First-principles data

Task: estimate the r2SCAN+D3(BJ)-ATM result for SrCaAlNbO6 (space group F-43m, No. 216) (remark: doubtful: the cell and its end members may not have kept one structure).
Answer: ΔH_mix relative to Sr2AlNbO6 (Fm-3m) and Ca2AlNbO6 (Fm-3m) 3.311 meV/atom